{"compound": "sodium scandium iodide Na₃ScI₆", "space_group": "#225", "system": "at 6 GPa", "method": "PET-MAD-S 1.6 (machine-learned potential)", "atomic volume [Å³/atom]": 33.2}